PBEsol gives rhombohedral VAlO3 in R-3, #148 a unit cell volume (hexagonal axes) of 276.9 Å³ and a number of atoms in the cell of 30.
optPBE-vdW gives tetragonal Zr4CuIn3 in P4/mmm, #123 a unit cell volume (Z = 1) of 168.9 Å³.
GFN1-xTB (tight binding) gives rutile TiO2 in P42/mnm, #136 a unit cell volume (Z = 2) of 55.57 Å³.
SevenNet-l3i5+D3(BJ) (machine-learned potential) predicts that orthorhombic Ti2N2O in Cmc21, #36 has a unit cell volume (Z = 4) of 325.6 Å³ and a volume per atom of 16.28 Å³.
r2SCAN predicts that Ba6Y6RhPd24Zn8 in Amm2 has a unit cell volume (Z = 2) of 1819 Å³.
PET-OMat-S (machine-learned potential) predicts that RbKMoCl4Br2 in C2 has a unit cell volume of 562.1 Å³, a number of formula units Z of 2 and a volume per atom of 31.23 Å³.
HISS gives tetragonal Ta3IrNi2 in P4/mmm, #123 a unit cell volume (6 atoms) of 87.35 Å³ and a volume per atom of 14.56 Å³.
SevenNet-l3i5 (machine-learned potential) predicts that BaCuP in P63/mmc has a unit cell volume (Z = 2) of 142.6 Å³.
PBEsol gives hcp Lu a unit cell volume of 55.01 Å³ and a number of atoms in the cell of 2.
r2SCAN gives tetragonal V2CrNi9 in P4/mmm, #123 a unit cell volume of 131.9 Å³ and a number of formula units Z of 1.
r2SCAN predicts that zircon-type LaVO4 has a unit cell volume (Z = 4) of 364.8 Å³.
PBEsol predicts that LiCa2AgP2 in P-6m2 has a unit cell volume (6 atoms) of 117.7 Å³.
r2SCAN predicts that Zr3TiS8 in R-3m has a unit cell volume (hexagonal axes) of 822.7 Å³, a number of formula units Z of 3 and a volume per atom of 22.85 Å³.
BLYP predicts that trigonal AgIn in P3m1, #156 has a unit cell volume of 98.84 Å³, a number of formula units Z of 2 and a volume per atom of 24.71 Å³.
r2SCAN predicts that CdGaBiTe in Cm has a unit cell volume (8 atoms) of 268.6 Å³.
PBEsol predicts that HfTiW2O8 in P1 has a unit cell volume of 124.6 Å³, a number of formula units Z of 1 and a volume per atom of 10.38 Å³.
r2SCAN predicts that MgSO4 in R-3c has a unit cell volume (hexagonal axes, Z = 18) of 1294 Å³.
r2SCAN+rVV10 gives Zr3Ag in Pm-3m a unit cell volume of 84.08 Å³ and a number of formula units Z of 1.
PET-OMat-S (machine-learned potential) predicts that cubic ordered Mg0.5Zn0.5Se in Fd-3m, #227 has a unit cell volume (64 atoms) of 1294 Å³.
r2SCAN predicts that cubic LiCu2O4 in Fd-3m, #227 has a unit cell volume (56 atoms) of 542.6 Å³.
r2SCAN predicts that Sr2Fe3CuAs4 in P42/mcm has a unit cell volume of 400.2 Å³ and a number of atoms in the cell of 20.
r2SCAN gives CaZn4Al2 in I4/mmm a unit cell volume (14 atoms) of 238.3 Å³.
PBEsol gives BaAg2IrF8 in P2/m a unit cell volume (Z = 1) of 182.3 Å³.
r2SCAN predicts that trigonal CrW3C2N2 in P3m1, #156 has a unit cell volume (Z = 1) of 78.06 Å³.